Ge1 Rh2 Zr1 in No. 63 by r2SCAN meta-GGA → conventional cell volume 256.2 Å³, number of atoms in the cell 16
AgMg2AlTe4 in I-42m by r2SCAN meta-GGA → conventional cell volume (Z = 2) 516.2 Å³, volume per atom 32.26 Å³
C1 Nb1 W2 in No. 63 by r2SCAN+SOC → conventional cell volume (16 atoms) 214.6 Å³, volume per atom 13.41 Å³
La1 Nb4 O6 in No. 123 by r2SCAN meta-GGA → conventional cell volume 139.8 Å³, number of atoms in the cell 11
Ga1 Ru2 V1 in No. 221 by r2SCAN meta-GGA → conventional cell volume 214.8 Å³, number of atoms in the cell 16
NbSi3C2Ge2 in P3m1 by vdW-DF-cx → conventional cell volume 235.6 Å³, number of atoms in the cell 16
Fe7Ga5Al19 in R-3 by r2SCAN meta-GGA → conventional cell volume (hexagonal axes) 1300 Å³, number of atoms in the cell 93
Be1 Mg1 S4 Zn2 in No. 156 by DFT (PBEsol) → conventional cell volume 149.9 Å³, number of formula units Z 1